We ran r²SCAN+U on Li5Fe3Sb2O10 (P1) and found that its modulus of rigidity (G) is 45 GPa and its Young's modulus E is 115 GPa.
When Sr4Zr3TiO12 (P-1) is calculated with DFT-r2SCAN, the modulus of rigidity (G) is 90.3 GPa, the Young's modulus E is 229 GPa, the Poisson ratio is 0.27, the calculated density is 5.35 g cm⁻³, the modulus of hydrostatic compression is 165 GPa and the elastic anisotropy (universal index) is 0.03.
We ran DFT-r2SCAN on La5AgSn3 (P6_3/mcm) and found that its modulus of rigidity (G) is 27.8 GPa, its Young's modulus E is 70.9 GPa, its Poisson ratio is 0.28, its calculated density is 6.71 g cm⁻³, its modulus of hydrostatic compression is 51.7 GPa and its elastic anisotropy (universal index) is 0.10.
When YAg3 (Pmmn) is calculated with DFT-r2SCAN, the modulus of rigidity (G) is 25.5 GPa, the Young's modulus E is 69.5 GPa, the Poisson ratio is 0.36, the calculated density is 8.53 g cm⁻³, the modulus of hydrostatic compression is 84.7 GPa and the elastic anisotropy (universal index) is 0.32.
We ran DFT-r2SCAN on NbRhPdAu (I-4m2) and found that its modulus of rigidity (G) is 81.6 GPa, its Young's modulus E is 219 GPa, its Poisson ratio is 0.34, its calculated density is 13.3 g cm⁻³, its modulus of hydrostatic compression is 226 GPa and its elastic anisotropy (universal index) is 1.3.
When Fe8Rh3Pd (Immm) is calculated with DFT-r2SCAN, the modulus of rigidity (G) is 86 GPa and the Young's modulus E is 226 GPa.
When AgAuSb (F-43m) is calculated with DFT-r2SCAN, the modulus of rigidity (G) is 9.4 GPa, the Young's modulus E is 27.4 GPa, the Poisson ratio is 0.45, the calculated density is 10.4 g cm⁻³, the modulus of hydrostatic compression is 88.8 GPa and the elastic anisotropy (universal index) is 0.87.
When La5Sb2AsN (P4/mmm) is calculated with r²SCAN+rVV10, the modulus of rigidity (G) is 34.7 GPa, the Young's modulus E is 89.0 GPa, the Poisson ratio is 0.28, the calculated density is 6.35 g cm⁻³, the modulus of hydrostatic compression is 68.4 GPa and the elastic anisotropy (universal index) is 0.41.
We ran DFT-r2SCAN on Ti3WGa2 (P4/mmm) and found that its modulus of rigidity (G) is 62.2 GPa, its Young's modulus E is 163 GPa, its Poisson ratio is 0.31, its calculated density is 8.19 g cm⁻³, its modulus of hydrostatic compression is 147 GPa and its elastic anisotropy (universal index) is 1.0.
When NaMnSi2O6 (C2/c) is calculated with r²SCAN+U, the modulus of rigidity (G) is 69.6 GPa, the Young's modulus E is 177 GPa, the Poisson ratio is 0.27, the calculated density is 3.59 g cm⁻³, the modulus of hydrostatic compression is 129 GPa and the elastic anisotropy (universal index) is 0.42. Experimentally, NaMnSi2O6 (C2/c) has a density of 3.61 g/cm³ (namansilite (pyroxene)).
When Na4IrO4 (I4/m) is calculated with DFT-r2SCAN, the modulus of rigidity (G) is 29 GPa and the Young's modulus E is 73 GPa.
When RhCu2Au (P4/mmm) is calculated with DFT-r2SCAN, the modulus of rigidity (G) is 40.0 GPa, the Young's modulus E is 112 GPa, the Poisson ratio is 0.40, the calculated density is 13.1 g cm⁻³, the modulus of hydrostatic compression is 180 GPa and the elastic anisotropy (universal index) is 16.
When Fe6CoGe (R-3m) is calculated with DFT-r2SCAN, the modulus of rigidity (G) is 70 GPa and the Young's modulus E is 185 GPa.
We ran DFT-r2SCAN on Mg3AgGa2 (P4/mmm) and found that its modulus of rigidity (G) is 19.9 GPa, its Young's modulus E is 53.7 GPa, its Poisson ratio is 0.35, its calculated density is 4.80 g cm⁻³, its modulus of hydrostatic compression is 58.8 GPa and its elastic anisotropy (universal index) is 1.8.
When Rb2NiAuO4 (Amm2) is calculated with DFT-r2SCAN, the modulus of rigidity (G) is 15 GPa and the Young's modulus E is 39 GPa.
We ran DFT-r2SCAN on Ni2Be (I4/mmm) and found that its modulus of rigidity (G) is 106 GPa and its Young's modulus E is 272 GPa.